First-principles data

formula	space group	functional	result
Rb6ZnBr8	R-3	r2SCAN+rVV10	nearest neighbours (Zn–Br) 2.67 Å; nearest neighbours (Rb–Br) 3.36 Å
ThY3P4	Cmmm, no. 65	r²SCAN	plasma frequency 3.89 eV; rms Fermi velocity 8.01 ×10⁵ m/s; resistivity times mean free path 26.1 ×10⁻¹⁶ Ω m²; lowest plasma frequency 3.79 eV; highest plasma frequency 3.96 eV; resistivity times mean free path along best axis 25.0 ×10⁻¹⁶ Ω m²
zinc ferrite	P3m1, no. 156	r2SCAN+U	electron density of states mass 3.2 m_e; effective density of conduction states at 300 K 1.4e+20 per cm³; distance to the next conduction band of its spin 0.00 eV; distance to the conduction bottom of the other spin 0.10 eV; hole mass 6.2 m_e; hole density of states mass 9.6 m_e
Ga3Hf2	P-1, no. 2	r2SCAN-L	density of states within about 0.2 eV of the Fermi level 0.554 states/eV per atom